First-principles data

According to r2SCAN+D3(BJ)-ATM, 2H beta-gallium selenide has a G_H of 18.71 GPa, an aggregate Young's modulus Y (VRH) of 46.47 GPa, an elastic constant C11 of 102.7 GPa, an elastic constant C12 of 26.37 GPa and an elastic constant C13 of 8.23 GPa. At the PET-OMAD-S (machine-learned potential) level, ordered Al0.75Ga0.25P (P-43m) shows a G_H of 43.29 GPa, an aggregate Young's modulus Y (VRH) of 110.4 GPa, a highest zone-center phonon frequency of the computed cell of 429.6 1/cm, a mixing energy relative to GaP and AlP in the F-43m structure of 2.882 meV per atom, a Poisson's ratio (Hill) of 0.275 and an empirically estimated Vickers hardness of 6.537 GPa. At the GFN1-xTB (tight binding) level, InGaAlP3 (P3m1) shows a G_H of 33.18 GPa, an aggregate Young's modulus Y (VRH) of 86.08 GPa, an elastic constant C11 of 118.5 GPa, an elastic constant C12 of 47.23 GPa, an elastic constant C13 of 42.54 GPa and an elastic constant C33 of 134.7 GPa. At the DFT (PBEsol) level, ordered Sc0.5In0.5N (R-3m) ((10-10) biaxial strain, ε = -2.4%) shows a G_H of 124.8 GPa, an aggregate Young's modulus Y (VRH) of 315.9 GPa, a strain energy of 18.67 meV per atom, a mean in-plane normal stress in the tension-positive convention of -10.89 GPa and a Poisson's ratio (Hill) of 0.266.